compound & space group & functional & result \\
\hline
Hf$_6$SiSn$_2$ & #189 & DFT (r2SCAN) & Si 3p orbital occupancy per atom 3.0; occupied Si 3p band center relative to the Fermi level -3.30 eV \\
Hf$_2$PTe & #194 & DFT (r2SCAN) & Hf 5d orbital occupancy per atom 3.3; occupied Hf 5d band center relative to the Fermi level -3.54 eV; P 3p orbital occupancy per atom 3.7; occupied P 3p band center relative to the Fermi level -4.93 eV; Te 5s orbital occupancy per atom 1.7; occupied Te 5s band center relative to the Fermi level -12.94 eV \\
NiHfAsO6 & P42nm & r2SCAN+U & As 4p orbital occupancy per atom 1.1; centroid of the occupied As 4p PDOS (E$_{VBM}$ = 0) -5.96 eV; O 2p orbital occupancy per atom 4.9; centroid of the occupied O 2p PDOS (E$_{VBM}$ = 0) -3.03 eV \\
CoGaS$_7$Tb$_3$ & #173 & DFT (r2SCAN) & S 3p orbital occupancy per atom 4.7; centroid of the occupied S 3p PDOS (E$_{VBM}$ = 0) -2.61 eV \\